Simulation summary

| Crystal | Space group | Functional | Unit-cell volume (24 atoms) [Å³] |
|---|---|---|---|
| indium gallium arsenide In₂GaAs₃ | Cc | PET-OMat-S (machine-learned potential) | 661.8 |